Calculated properties

* SrPtBi<sub>2</sub> (space group Cmmm, orthorhombic): optB88-vdW (remark: doubtful) average band velocity magnitude at E<sub>F</sub> 4.694 10⁵ m/s
* Fr₂LiSbCl₆ (space group Fm3̄m): r2SCAN+rVV10 shifted to the HSE06 gap direct optical absorption onset E<sub>onset</sub> at 10 μm⁻¹ 4.17 eV, direct absorption coefficient at 589 nm 0.00 per μm, η<sub>max</sub> of an ideal 0.5 μm thick solar cell (direct transitions only) 0.0 %
* CuNiCr<sub>4</sub>Se<sub>8</sub> (space group F-43m, cubic), neutral Se vacancy, site 16e at 0.87 0.87 0.87, Se-rich: DFT-r2SCAN formation energy before relaxation 2.66 eV, Δμ<sub>tot</sub> 1.1 μ_B
* Ca8NiN2 (space group C2/m): DFT-r2SCAN (remark: metallic, and in good metals electrons carry most of the heat) K/μ 2.12, compressional wave velocity 4.92 km s⁻¹, sound velocity v<sub>T</sub> (shear mode) 2.65 km s⁻¹, average elastic wave velocity v<sub>m</sub> 2.96 km s⁻¹, Debye temperature θ<sub>D</sub> 292 K, κ<sub>min</sub> 0.63 W/(m·K)
* ScNiSn (space group Pnma, orthorhombic): DFT-r2SCAN optical dielectric constant (real part, 633 nm) 3.7, imaginary part of the dielectric function at 633 nm 16
* Sn<sub>6</sub>S<sub>2</sub>SeTe<sub>3</sub>(010) (space group C2/m, monoclinic), 19.3 Å film: LAK E<sub>vac</sub> − E<sub>F</sub> 3.9 eV
* CuSi<sub>2</sub>P<sub>3</sub> (space group Cc, monoclinic), hole transport: HSE06 + SOC Seebeck coefficient (1e+18 cm⁻³ doping, 600 K) 622 μV/K, Seebeck coefficient (1e+19 cm⁻³ doping, 600 K) 424 μV/K, Seebeck coefficient (1e+20 cm⁻³ doping, 600 K) 228 μV/K, Seebeck coefficient (1e+21 cm⁻³ doping, 600 K) 59 μV/K
* Ag<sub>2</sub>SiTe<sub>3</sub> (space group C2/c, monoclinic): DFT-r2SCAN volume per atom 32 Å3/atom
* Tl<sub>2</sub>HgSiSe<sub>4</sub> (space group I-42m, tetragonal), electron carriers: HSE06 + SOC maximum S²σ/τ at 300 K for abs(S) ≥ 100 μV/K 4.0 ×10¹⁰ W/(m K² s)
* SrLa2Ga6 (space group P6/mmm): DFT-r2SCAN plasma energy 3.13 eV, square root of the mean-square Fermi velocity 4.42 ×10⁵ m/s, product of resistivity and mean free path 24.0 ×10⁻¹⁶ Ω m², smallest intraband plasma frequency 3.12 eV, ω<sub>p</sub>,max 3.13 eV, ρλ along the most favorable axis 20.2 ×10⁻¹⁶ Ω m²
* CaTaAs<sub>2</sub> (space group R-3m, rhombohedral): DFT-r2SCAN Ta 5d electron count per atom (filled states) 3.9, E<sub>F</sub>-referenced center of mass of the occupied Ta 5d partial DOS -3.13 eV, As 4s electron count per atom (filled states) 1.6, E<sub>F</sub>-referenced center of mass of the occupied As 4s partial DOS -11.38 eV, As 4p electron count per atom (filled states) 4.1, E<sub>F</sub>-referenced center of mass of the occupied As 4p partial DOS -3.35 eV
* Li<sub>2</sub>AgNp<sub>3</sub>S<sub>8</sub> (space group R3m, rhombohedral): r2SCAN shifted to the HSE06 gap refractive index n (λ → ∞) 2.75, optical permittivity ε<sub>opt</sub> 7.57, RI at 589 nm 2.76, Δn (long-wavelength limit) 0.390, refractive-index anisotropy at 589 nm 0.447, direct optical absorption onset E<sub>onset</sub> at 1 μm⁻¹ 1.23 eV
* HfAgGe<sub>2</sub> (space group P4/nmm, tetragonal): DFT-PBEsol density of states within about 0.2 eV of the Fermi energy 0.391 states/eV per atom, polycrystalline shear modulus in the Voigt-Reuss-Hill approximation 65.86 GPa, isotropic Young's modulus in the Voigt–Reuss–Hill (VRH) scheme 168.0 GPa, single-crystal elastic constant C11 198.5 GPa, single-crystal elastic constant C12 107.8 GPa, single-crystal elastic constant C13 85.94 GPa
* LaPdGe2Si (space group I4mm): WC density of states within about 0.4 eV of the Fermi energy 0.292 states/eV per atom
* ordered Sn<sub>0.5</sub>Ge<sub>0.5</sub>Te(0001) (space group R-3m, rhombohedral), terminated by half a plane of Sn, with Te beneath: r2SCAN+rVV10 theoretical energy gap at the surface 0.18 eV
* WSi2 on Si(110), with segregated Bi: DFT-r2SCAN interfacial energy γ 1.90 J/m2
* RbCdFe<sub>2</sub>Br<sub>8</sub> (space group C2/m, monoclinic): DFT-r2SCAN mean-field critical temperature 28 K, Curie–Weiss temperature 28 K
* Cs<sub>3</sub>La<sub>2</sub>TbSe<sub>6</sub> (space group C2/m, monoclinic): r2SCAN+rVV10 electron effective mass m<sub>e</sub>* along the b direction 0.51 mₑ, electron effective mass m<sub>e</sub>* at 6° from a 0.52 mₑ, effective mass of electrons at an angle of 6° to the normal of the ab plane 0.61 mₑ
* sphalerite-type CdTe, Na–Na defect pair (Na<sub>Cd</sub>–Na<sub>Cd</sub>): DFT-HSE06 (remark: a lower state of Na_Cd–Na_Cd(0) may be missing) complex binding energy (isolated defects minus complex) for p-type limit, E<sub>F</sub> = E<sub>v</sub> 0.90 eV, complex binding energy (isolated defects minus complex) for neutral pair from neutral constituents 0.90 eV
* LiInMo<sub>3</sub>O<sub>8</sub> (space group P3m1, trigonal): r2SCAN+U energy above hull (E<sub>hull</sub>) 72 meV atom⁻¹, mass density 6.23 g/cm3
* Gd<sub>4</sub>MgIr (space group F-43m, cubic): DFT-r2SCAN bulk modulus 56 GPa
* MgMoTeO<sub>6</sub> (space group P2<sub>1</sub>2<sub>1</sub>2, orthorhombic): r2SCAN+rVV10 phonon free energy at 50 K 70 meV atom⁻¹, phonon free energy at 100 K 68 meV atom⁻¹, phonon free energy at 200 K 59 meV atom⁻¹, phonon free energy at 298 K 42 meV atom⁻¹, phonon free energy at 600 K -46 meV atom⁻¹, phonon free energy at 1000 K -217 meV atom⁻¹
* PbHgSTe (space group I-4m2): DFT-PBEsol volume per atom 27 Å3/atom
* SrI<sub>2</sub>·H<sub>2</sub>O (space group Pnma, orthorhombic): r2SCAN+rVV10 E<sub>form</sub> -1.6 eV/atom [measured: formation enthalpy = -886.6 kJ/mol for SrI2(H2O)1]